{"formula": "Cs2AgTcBr6", "sg": "Fm-3m", "xc": "r²SCAN", "density [g/cm^3]": 4.84, "energy above the convex hull of competing phases [meV per atom]": 74, "cohesive energy of the solid [eV atom⁻¹]": 3.01, "total density of states (TDOS) at E_F [per eV per atom]": 0.15}